First-principles data

Calculations on K3Ca2USe6 (No. 12) with r²SCAN+rVV10 shifted to the HSE06 gap yield a static index of refraction (electronic only) of 2.21, a high-frequency dielectric constant of 4.88, an index of refraction at 589 nm of 2.37, an optical birefringence (λ → ∞) of 0.091, a birefringence at 589 nm of 0.137 and a direct absorption onset at α = 1 μm⁻¹ of 2.83 eV. Calculations on CsLi2TeI (No. 107) with r²SCAN+rVV10 shifted to the HSE06 gap yield a static index of refraction (electronic only) of 1.99, a high-frequency dielectric constant of 3.95, an index of refraction at 589 nm of 2.07, an optical birefringence (λ → ∞) of 0.005, a birefringence at 589 nm of 0.010 and an Abbe number of 17. With r²SCAN shifted to the HSE06 gap, we obtain for KHfS2F (No. 11) a static index of refraction (electronic only) of 2.13, a high-frequency dielectric constant of 4.55, an index of refraction at 589 nm of 2.26, an optical birefringence (λ → ∞) of 0.413, a birefringence at 589 nm of 0.565 and a direct absorption onset at α = 1 μm⁻¹ of 3.10 eV. With r²SCAN shifted to the HSE06 gap, we obtain for Zn2P2O7 (No. 5) a static index of refraction (electronic only) of 1.55, a high-frequency dielectric constant of 2.42, an index of refraction at 589 nm of 1.57, an optical birefringence (λ → ∞) of 0.010, a birefringence at 589 nm of 0.010 and an Abbe number of 70. With r²SCAN shifted to the HSE06 gap, we obtain for CsC2O2 (C2/m) a static index of refraction (electronic only) of 1.71, a high-frequency dielectric constant of 2.94, an index of refraction at 589 nm of 1.76, an optical birefringence (λ → ∞) of 0.345, a birefringence at 589 nm of 0.398 and an Abbe number of 20. Calculations on Rb2(N3)Br (No. 127) with r²SCAN+rVV10 shifted to the HSE06 gap yield a static index of refraction (electronic only) of 1.72, a high-frequency dielectric constant of 2.96, an index of refraction at 589 nm of 1.75, an optical birefringence (λ → ∞) of 0.204, a birefringence at 589 nm of 0.226 and an Abbe number of 32. With r²SCAN shifted to the HSE06 gap, we obtain for K2PbZr3O8 (No. 160) a static index of refraction (electronic only) of 1.92, a high-frequency dielectric constant of 3.70, an index of refraction at 589 nm of 1.97, an optical birefringence (λ → ∞) of 0.135, a birefringence at 589 nm of 0.147 and an Abbe number of 29. With r²SCAN+rVV10 shifted to the HSE06 gap, we obtain for Ba3P2 (No. 122) a static index of refraction (electronic only) of 3.04, a high-frequency dielectric constant of 9.22, an index of refraction at 589 nm of 3.50, an optical birefringence (λ → ∞) of 0.247, a birefringence at 589 nm of 0.021 and a direct absorption onset at α = 1 μm⁻¹ of 0.88 eV. With r²SCAN shifted to the HSE06 gap, we obtain for Li2CeAs2 (No. 164) a static index of refraction (electronic only) of 3.31, a high-frequency dielectric constant of 11.0, an index of refraction at 589 nm of 4.27, an optical birefringence (λ → ∞) of 0.470, a birefringence at 589 nm of 0.568 and a direct absorption onset at α = 1 μm⁻¹ of 1.67 eV. With r²SCAN+rVV10 shifted to the HSE06 gap, we obtain for C7H4N3OTl (No. 2) a static index of refraction (electronic only) of 1.99, a high-frequency dielectric constant of 3.98, an index of refraction at 589 nm of 2.11, an optical birefringence (λ → ∞) of 0.562, a birefringence at 589 nm of 0.738 and an Abbe number of 9.0. Calculations on K2Co3(SO4)3(OH)2·2H2O (No. 36) with r²SCAN+U shifted to the HSE06 gap yield a static index of refraction (electronic only) of 1.62, a high-frequency dielectric constant of 2.61, an index of refraction at 589 nm of 1.63, an optical birefringence (λ → ∞) of 0.012, a birefringence at 589 nm of 0.013 and an Abbe number of 66. Calculations on YFe3(BO3)4 (P3121) with r²SCAN+U shifted to the HSE06 gap yield a static index of refraction (electronic only) of 1.92, a high-frequency dielectric constant of 3.70, an index of refraction at 589 nm of 1.98, an optical birefringence (λ → ∞) of 0.079, a birefringence at 589 nm of 0.088 and an Abbe number of 22. Calculations on YAgBr4 (No. 12) with r²SCAN+rVV10 shifted to the HSE06 gap yield a static index of refraction (electronic only) of 1.95, a high-frequency dielectric constant of 3.81, an index of refraction at 589 nm of 2.00, an optical birefringence (λ → ∞) of 0.061, a birefringence at 589 nm of 0.073 and an Abbe number of 26. With r²SCAN shifted to the HSE06 gap, we obtain for RhSbF6 (Fm-3m) a static index of refraction (electronic only) of 1.99, a high-frequency dielectric constant of 3.95, an index of refraction at 589 nm of 2.20, an Abbe number of 5.1, a direct absorption onset at α = 1 μm⁻¹ of 2.98 eV and a theoretical absorption onset relative to the band gap of 0.01 eV. With r²SCAN+rVV10 shifted to the HSE06 gap, we obtain for C12H14N4O4Zn (No. 15) a static index of refraction (electronic only) of 1.63, a high-frequency dielectric constant of 2.66, an index of refraction at 589 nm of 1.65, an optical birefringence (λ → ∞) of 0.154, a birefringence at 589 nm of 0.164 and an Abbe number of 42. Calculations on CuGa3As2Se2 (No. 115) with r²SCAN shifted to the HSE06 gap yield a static index of refraction (electronic only) of 3.10, a high-frequency dielectric constant of 9.58, an index of refraction at 589 nm of 3.39, an optical birefringence (λ → ∞) of 0.063, a birefringence at 589 nm of 0.237 and a direct absorption onset at α = 1 μm⁻¹ of 1.01 eV. With r²SCAN+rVV10 shifted to the HSE06 gap, we obtain for Tl2ReBr6 (P-1) a static index of refraction (electronic only) of 2.25, a high-frequency dielectric constant of 5.08, an index of refraction at 589 nm of 2.41, an optical birefringence (λ → ∞) of 0.061, a birefringence at 589 nm of 0.077 and a direct absorption onset at α = 1 μm⁻¹ of 2.69 eV. With r²SCAN shifted to the HSE06 gap with spin–orbit coupling, we obtain for Ba3O2At2 (No. 12) a static index of refraction (electronic only) of 2.01, a high-frequency dielectric constant of 4.06, an index of refraction at 589 nm of 2.09, an optical birefringence (λ → ∞) of 0.102, a birefringence at 589 nm of 0.123 and an Abbe number of 19. Calculations on C8H11ClCoN3O5P (No. 12) with r²SCAN+rVV10 shifted to the HSE06 gap yield a static index of refraction (electronic only) of 1.67, a high-frequency dielectric constant of 2.78, an index of refraction at 589 nm of 1.69, an optical birefringence (λ → ∞) of 0.278, a birefringence at 589 nm of 0.304 and an Abbe number of 37. Calculations on LaB2O4Cl (No. 2) with r²SCAN shifted to the HSE06 gap yield a static index of refraction (electronic only) of 1.75, a high-frequency dielectric constant of 3.05, an index of refraction at 589 nm of 1.77, an optical birefringence (λ → ∞) of 0.044, a birefringence at 589 nm of 0.044 and an Abbe number of 59. With r²SCAN shifted to the HSE06 gap, we obtain for CaZn2IrO6 (No. 15) a static index of refraction (electronic only) of 2.58, a high-frequency dielectric constant of 6.64, an index of refraction at 589 nm of 3.63, an optical birefringence (λ → ∞) of 0.149, a birefringence at 589 nm of 0.373 and a direct absorption onset at α = 1 μm⁻¹ of 1.94 eV. Calculations on Cs2SrMgF6 (No. 123) with r²SCAN shifted to the HSE06 gap yield a static index of refraction (electronic only) of 1.50, a high-frequency dielectric constant of 2.24, an index of refraction at 589 nm of 1.51, an optical birefringence (λ → ∞) of 0.006, a birefringence at 589 nm of 0.007 and an Abbe number of 90. With r²SCAN shifted to the HSE06 gap, we obtain for Li4Ge (P213) a static index of refraction (electronic only) of 4.19, a high-frequency dielectric constant of 17.5, an index of refraction at 589 nm of 4.68, a direct absorption onset at α = 1 μm⁻¹ of 0.84 eV, a theoretical absorption onset relative to the band gap of 0.39 eV and a direct absorption onset at α = 10 μm⁻¹ of 1.20 eV. With r²SCAN shifted to the HSE06 gap, we obtain for Rb2LiAlH6 (No. 164) a static index of refraction (electronic only) of 1.71, a high-frequency dielectric constant of 2.92, an index of refraction at 589 nm of 1.75, an optical birefringence (λ → ∞) of 0.017, a birefringence at 589 nm of 0.020 and an Abbe number of 27. With r²SCAN+rVV10 shifted to the HSE06 gap, we obtain for Rb4Pm3TmS8 (No. 166) a static index of refraction (electronic only) of 2.16, a high-frequency dielectric constant of 4.67, an index of refraction at 589 nm of 2.27, an optical birefringence (λ → ∞) of 0.099, a birefringence at 589 nm of 0.127 and an Abbe number of 14. Calculations on SrCa2BiN (No. 123) with r²SCAN shifted to the HSE06 gap with spin–orbit coupling yield a static index of refraction (electronic only) of 3.15, a high-frequency dielectric constant of 9.92, an index of refraction at 589 nm of 3.34, an optical birefringence (λ → ∞) of 0.216, a birefringence at 589 nm of 0.114 and a direct absorption onset at α = 1 μm⁻¹ of 0.61 eV. With r²SCAN shifted to the HSE06 gap, we obtain for ordered FeSe1.5S0.5 (No. 6) a static index of refraction (electronic only) of 3.84, a high-frequency dielectric constant of 14.8, an index of refraction at 589 nm of 5.21, an optical birefringence (λ → ∞) of 0.470, a birefringence at 589 nm of 0.815 and a direct absorption onset at α = 1 μm⁻¹ of 1.99 eV. Calculations on RbVH2Cl8 (No. 2) with r²SCAN+rVV10 shifted to the HSE06 gap yield a static index of refraction (electronic only) of 2.16, a high-frequency dielectric constant of 4.66, an index of refraction at 589 nm of 3.16, an optical birefringence (λ → ∞) of 0.132, a birefringence at 589 nm of 0.802 and a direct absorption onset at α = 1 μm⁻¹ of 2.07 eV. With r²SCAN+rVV10 shifted to the HSE06 gap, we obtain for YCuSnTe3 (No. 11) a static index of refraction (electronic only) of 3.59, a high-frequency dielectric constant of 12.9, an index of refraction at 589 nm of 4.79, an optical birefringence (λ → ∞) of 0.300, a birefringence at 589 nm of 1.106 and a direct absorption onset at α = 1 μm⁻¹ of 1.84 eV. Experiment gives LiGeBO4 (I-4) a refractive index of 1.6857 (at 589 nm, middle principal value). With r²SCAN shifted to the HSE06 gap, we obtain for LiGeBO4 (No. 82) a static index of refraction (electronic only) of 1.67, a high-frequency dielectric constant of 2.77, an index of refraction at 589 nm of 1.68, an optical birefringence (λ → ∞) of 0.016, a birefringence at 589 nm of 0.016 and an Abbe number of 69. With r²SCAN+U+rVV10 shifted to the HSE06 gap, we obtain for In2VBr4 (No. 55) a static index of refraction (electronic only) of 2.30, a high-frequency dielectric constant of 5.31, an index of refraction at 589 nm of 2.49, an optical birefringence (λ → ∞) of 0.036, a birefringence at 589 nm of 0.035 and a direct absorption onset at α = 1 μm⁻¹ of 1.92 eV. Calculations on C9H18AgClN6S3 (R3c) with r²SCAN+rVV10 shifted to the HSE06 gap yield a static index of refraction (electronic only) of 1.82, a high-frequency dielectric constant of 3.33, an index of refraction at 589 nm of 1.87, an optical birefringence (λ → ∞) of 0.011, a birefringence at 589 nm of 0.012 and an Abbe number of 28.